| crystal | symmetry | case | method | result | measured |
|---|---|---|---|---|---|
| Pt3Ge(112)/Sb2S3(100) interface | - | - | r2SCAN+rVV10 | shortest distance across 2.30 Å; interface dipole 0.32 eV | - |
| PbMo2O11Se2 | P-1, triclinic | - | r2SCAN and r2SCAN+rVV10 | highest polar longitudinal frequency 982 cm-1 | - |
| AlMgAgF6(10-12) slab | P-31c, trigonal | top layer 3 F, then F, from the bulk band edges | HSE06 | surface electron affinity 3.04 eV | - |
| Cu2RhBa2 | R-3m, rhombohedral | - | r2SCAN+rVV10 | states at the Fermi level per eV per atom of its element (Ba 5d) 0.94; states at the Fermi level per eV per atom of its element (Rh 4d) 0.50; states at the Fermi level per eV per atom of its element (Cu 3d) 0.13 | - |
| Au31Mn9 | P4/m, tetragonal | - | r²SCAN | mean Bader charge (Mn) 1.08 e; mean Bader charge (Au) -0.31 e | - |
| Rb2Se2 | P-62m, hexagonal | antimony replacing selenium (SbSe), 4h (1/3, 2/3, z) site with z = 0.2, growth conditions minimizing the defect formation energy | r2SCAN+rVV10 with HSE06 band edges | formation energy with Fermi level in mid gap 2.62 eV | - |
| CeNiSiH2 | P63/mmc | - | r²SCAN | nearest neighbours (Ni–H) 1.59 Å; nearest neighbours (Ni–Si) 2.36 Å; nearest neighbours (Ce–H) 2.39 Å | - |
| V(SO4)F | P-1 | - | r2SCAN+U | field gradient Vzz (S) 0.93 ×10²¹ V/m²; field gradient's asymmetry (S) 0.38; quadrupole coupling size (S) 1.56 MHz; highest NQR line (S) 0.798 MHz; field gradient Vzz (F) 9.62 ×10²¹ V/m²; field gradient's asymmetry (F) 0.10 | - |
| AlSiCN | Pmn21, orthorhombic | - | r²SCAN | density 3.24 g/cm³; energy above competing phases 53 meV/atom; cohesive energy 6.08 eV/atom | - |
| Pb3As2O8 | R-3m, rhombohedral | - | r2SCAN shifted to the HSE06 gap | refractive index at long wavelengths 2.13; electronic permittivity 4.56; refractive index at 589 nm 2.20; birefringence at long wavelengths 0.041; birefringence at 589 nm 0.044; Abbe number 25 | Pb3As2O8 (P21/c): refractive index 2.14 (at 589 nm) |
| C10H10Br2HgN6O2 | P-1 | - | r2SCAN+rVV10 | electron mass (at 7° from a) 4.5 m_e; electron mass (at 24° from b) 12 m_e; electron mass (at 19° from the normal to the ab plane) 28 m_e | - |
| C8H5CuN7O2 | P-1, triclinic | - | HSE06 | theoretical layer band gap 3.28 eV | - |
| RuSbTe | P21, monoclinic | - | r2SCAN shifted to the HSE06 gap | theoretical onset above band gap 0.19 eV; onset of direct absorption at 10 per μm 1.69 eV; direct absorption at 589 nm 24 per μm; efficiency of an ideal solar cell 0.5 μm thick by direct absorption 27.1 % | - |
| PdRuV | Cmc21, orthorhombic | - | r²SCAN | shear modulus 82.2 GPa; Young's modulus 220 GPa; Poisson ratio 0.34; density 10.3 g/cm³; hydrostatic bulk modulus 230 GPa; universal anisotropy index 0.11 | - |
| Rb4NaGeO3N2H3 | C2/c, monoclinic | - | G₀W₀@r2SCAN | theoretical excess of the least direct gap over the band gap by G0W0, before the exciton 0.02 eV | - |
| C2H9NO6P2 | P-1 | - | r2SCAN+rVV10 | electrons per atom (filled shells, C 2p) 3.2; band centre from the valence band top (filled shells, C 2p) -3.90 eV; electrons per atom (filled shells, H 1s) 0.5; band centre from the valence band top (filled shells, H 1s) -5.82 eV; electrons per atom (filled shells, P 3p) 1.3; band centre from the valence band top (filled shells, P 3p) -5.09 eV | - |
| B1 SrO | - | - | r²SCAN | shear modulus 59.9 GPa; Young's modulus 148 GPa | shear modulus 59 GPa (cubic, 293 K, polycrystal average from single-crystal data), Young's modulus 142.3 GPa (300 K, Hill average of single-crystal elastic constants) |
| C14H18Br2I2N2 | P-1 | - | r2SCAN+rVV10 | electron density of states mass 18 m_e; effective density of conduction states at 300 K 1.9e+21 per cm³; distance to the next conduction band 0.40 eV; hole mass 9.0 m_e; hole density of states mass 9.4 m_e; effective density of valence states at 300 K 7.2e+20 per cm³ | - |
| palmierite-type V2Sr3O8 | - | -3.6% equibiaxial strain in (0001), other strain components zero | r²SCAN | lowest optical phonon at the zone centre (negative if imaginary) 14.23 cm⁻¹; mean electronic relative permittivity 3.745; long-wavelength refractive index (mean over directions) 1.935; birefringence (extraordinary less ordinary index) 0.010 | - |
| CsNaCl2O6 | C2/c, monoclinic | - | r²SCAN | energy above hull 135 meV/atom; cohesive energy 2.89 eV/atom; density 2.82 g/cm³ | - |
| CoBa3O5 | I4/mcm, tetragonal | - | HSE06 | theoretical least direct gap 2.06 eV | - |
| SnIn2MgAs4 | I-42m, tetragonal | - | LDA | lowest optical phonon at the zone centre (negative if imaginary) 53.53 cm⁻¹ | - |
| Al8IrY2 | P4/mmm, tetragonal | - | r²SCAN | field gradient Vzz (Y) -0.21 ×10²¹ V/m²; field gradient's asymmetry (Y) 0.00 | - |
| BeCdSe2 | Pmc21, orthorhombic | 600 K | r²SCAN | frequency below which heat is carried in 100 nm grains (50%) 51 cm-1; frequency below which heat is carried in 100 nm grains (90%) 149 cm-1 | - |